chalcopyrite In0.5Ga0.5As, holes by HSE06 with spin–orbit coupling → thermoelectric power at room temperature and a carrier density of 1e+18 cm⁻³ 436 μV K⁻¹, thermoelectric power at room temperature and a carrier density of 1e+19 cm⁻³ 244 μV K⁻¹, thermoelectric power at room temperature and a carrier density of 1e+20 cm⁻³ 95 μV K⁻¹, thermoelectric power at room temperature and a carrier density of 1e+21 cm⁻³ 38 μV K⁻¹
CaIn2O4 (Pnma), holes by HSE06 with spin–orbit coupling → thermoelectric power at room temperature and a carrier density of 1e+18 cm⁻³ 770 μV K⁻¹, thermoelectric power at room temperature and a carrier density of 1e+19 cm⁻³ 572 μV K⁻¹, thermoelectric power at room temperature and a carrier density of 1e+20 cm⁻³ 374 μV K⁻¹, thermoelectric power at room temperature and a carrier density of 1e+21 cm⁻³ 179 μV K⁻¹